Calculated properties

When P-4m2 AlInP2(112) [zincblende (110)] on R-3m AgScO2(0001) is calculated with r2SCAN+rVV10 with HSE06 band edges, the valence-band offset (film minus the substrate) is 1.14 eV and the conduction-band offset (film minus the substrate) is -0.20 eV.
When hexagonal BeO(10$\bar{1}$0) on tetragonal MgH$_2$(101) is calculated with r2SCAN+rVV10 with HSE06 band edges, the valence-band offset (film minus the substrate) is -1.82 eV and the conduction-band offset (film minus the substrate) is 2.90 eV.
We ran r2SCAN+rVV10 with HSE06 band edges on cubic SnF$_3$(111) on cubic Mg$_2$Sn(111) and found that its valence-band offset (film minus the substrate) is -3.84 eV and its conduction-band offset (film minus the substrate) is 0.09 eV.
When orthorhombic RuP$_2$(010) on monoclinic HfZrO$_4$(102) [ferroelectric hafnia (210)] is calculated with r2SCAN+rVV10 with HSE06 band edges, the valence-band offset (film minus the substrate) is 1.73 eV and the conduction-band offset (film minus the substrate) is -2.95 eV.